First-principles data

r²SCAN gives Hf$_{2}$Zn$_{3}$ (Cmcm) a unscreened plasma energy of free electrons of 3.90 eV, a least unscreened plasma energy over polarisations of 2.37 eV, a lowest plasmon of 16.30 eV, a plasmonic quality −ε1/ε2 at 633 nm of 0.08, a sunlight absorbed by an opaque piece of 46 % and a daylight through a 10 nm film of 36 %.

Experiment gives Ge (Fd-3m) a defect level above the valence band of 0.011 eV (for Ga, shallow acceptor). Experiment gives Ge (diamond, Fd-3m) a defect level above the valence band of 0.0108 eV (for Ga, acceptor, substitutional). HSE predicts that the Ga$_{Ge}$ defect in diamond-cubic germanium (Fd$\bar{3}$m) has a transition level above valence band (0/-1) of 0.01 eV and a transition level below conduction band (0/-1) of 0.75 eV.

r²SCAN gives Pd$_{3}$AgB (Amm2) an elastic constant (C44) of 16.8 GPa, an elastic constant (C55) of 24.9 GPa and an elastic constant (C66) of 40.2 GPa.

r²SCAN gives anti-CdI2-type Ti2O (P-3m1) (remark: without LO-TO splitting) a top optical phonon of 498 cm⁻¹.

r²SCAN+rVV10 shifted to the HSE06 gap gives C$_{12}$H$_{15}$ClN$_{2}$O$_{2}$S (P$\bar{1}$) a refractive index at long wavelengths of 1.76, an electronic permittivity of 3.09, a refractive index at 589 nm of 1.80, a birefringence at long wavelengths of 0.173, a birefringence at 589 nm of 0.194 and a Abbe number of 29.

r²SCAN shifted to the HSE06 gap predicts that CaAl$_{2}$Sb$_{2}$O$_{7}$ (R32) has a refractive index at long wavelengths of 1.86, an electronic permittivity of 3.46, a refractive index at 589 nm of 1.91, a birefringence at long wavelengths of 0.115, a birefringence at 589 nm of 0.134 and a Abbe number of 25.

evGW0@r²SCAN predicts that NaNbWO$_{6}$ (P$\bar{4}$2$_{1}$m) (ε$_{biax}$ = +0.5% in the (001) plane) has a calculated smallest direct gap of 4.172 eV.

r²SCAN predicts that Ni$_{4}$Pd$_{5}$ (I4/mmm) has a volume of 13.3 Å³ per atom.